Simulation summary

formula  symmetry  method  volume of the unit cell (hexagonal axes, 30 atoms) [Å³]
nitratine (NaNO3)  R-3c  DFT-PBEsol  372.2